Computed values

Crystal & Symmetry & System & Theory & Remark & Result \\
\hline
tetragonal Mg$_8$Ag$_6$AlIn & I4/mmm & - & PET-OMAD-S (machine-learned potential) & - & Hill-averaged shear modulus G$_H$ 18.99 GPa; VRH Young's modulus 51.53 GPa; elastic modulus C$_{11}$ 105.2 GPa; elastic modulus C$_{12}$ 21.82 GPa; elastic modulus C$_{13}$ 57.15 GPa; elastic modulus C$_{33}$ 60.23 GPa \\
trigonal Ba$_5$Pt$_2$O$_9$ & P321 & O-site vacancy, Wyckoff position 6g (0.18, 0.49, 0.47) & r2SCAN with HSE06 band edges & further charges may be stable & number of unpaired electrons in the +1 charge state 1; number of unpaired electrons in the 0 charge state 0.00 \\
rhombohedral NaSnTe$_2$ & R$\bar{3}$m & - & r2SCAN+rVV10 & - & net magnetization 0.00 μ_B/atom \\
monoclinic Pb$_4$TiO$_6$ & Cc & - & r2SCAN shifted to the HSE06 gap & - & direct absorption onset at α = 1 μm⁻¹ 3.40 eV; calculated absorption onset relative to the band gap 0.09 eV; direct absorption onset at α = 10 μm⁻¹ 3.75 eV; 589 nm absorption coefficient due to k-conserving transitions 0.00 per μm; photovoltaic efficiency limit of a 0.5 μm film from direct optical transitions 1.5 % \\
tetragonal Nb$_5$GaP$_2$ & I4/mcm & - & DFT (r2SCAN) & - & EFG V$_{zz}$ (Ga) 1.24 ×10²¹ V/m²; quadrupole asymmetry parameter for gallium 0.00; abs(C$_Q$) for Ga 5.11 MHz; highest Ga NQR frequency 2.56 MHz; EFG V$_{zz}$ (P) 2.72 ×10²¹ V/m²; quadrupole asymmetry parameter for phosphorus 0.10 \\
orthorhombic RhAsS & Pmn2$_1$ & - & revTPSS & doubtful: it includes the strain energy of another functional's geometry & formation energy -0.56 eV atom⁻¹ \\
monoclinic MnSb$_4$ & C2/m & - & r2SCAN+rVV10 & - & Mn 3d projected DOS at the Fermi level (states/eV per Mn atom) 0.50; Sb 5s projected DOS at the Fermi level (states/eV per Sb atom) 0.045; Sb 5p projected DOS at the Fermi level (states/eV per Sb atom) 0.30 \\
Ru3Pd & Pmmn & - & DFT (r2SCAN) & - & calculated E$_g$ 0.00 eV \\
CaAsP & Pna21 & - & mBEEF & doubtful: it includes the strain energy of another functional's geometry & formation energy -0.73 eV atom⁻¹ \\
Sc(TeO3)F & Pnna & at 300 K & DFT (r2SCAN) & - & median mean free path of heat carriers 7.1 nm; median speed of heat-carrying phonons 2.2 km s⁻¹; median phonon scattering time for heat-carrying modes 3.3 ps \\
orthorhombic TiNbPd$_2$ & Pmmm & - & DFT (r2SCAN) & - & electronic density of states at the Fermi level N(E$_F$) 0.72 per eV per atom \\
orthorhombic Al$_3$GaInP$_5$ & Imm2 & - & DFT (r2SCAN) & - & lowest q = 0 optical phonon frequency ν$_{opt}$ (minus sign if imaginary) 68.45 cm^-1; mean high-frequency relative permittivity 8.133; directionally averaged long-wavelength refractive index 2.852 \\